Simulation summary

r2SCAN+rVV10 run on YbBi2 in Cmcm, #63 finished: reflectance dip wavelength = 480 nm, reflectance at the dip = 53 %
DFT-r2SCAN run on La2MgAl in Fm-3m finished: reflectance dip wavelength = 560 nm, reflectance at the dip = 58 %
DFT-r2SCAN run on TaCu4Zn5 in P4/mmm, #123 finished: reflectance dip wavelength = 410 nm, reflectance at the dip = 44 %
DFT-r2SCAN run on AgTi4S8 in R-3m, #166 finished: reflectance dip wavelength = 440 nm, reflectance at the dip = 24 %
DFT-r2SCAN run on LaAl4 in I4/mmm, #139 finished: reflectance dip wavelength = 520 nm, reflectance at the dip = 56 %